* In3HgGe3SbO14 (space group No. 166): r2SCAN cell volume (hexagonal axes, Z = 3) 730.0 Å³, volume per atom 11.06 Å³
* AgCu2VSe4 (space group P-42m): r2SCAN cell volume 191.8 Å³, number of formula units Z 1
* ZnPb3S2Se2 (space group No. 160): r2SCAN+SOC cell volume (hexagonal axes, 24 atoms) 637.0 Å³, volume per atom 26.54 Å³
* Sn2CoAu2Pd3 (space group No. 25): PBEsol (remark: not the ground state) cell volume 128.3 Å³, number of atoms in the cell 8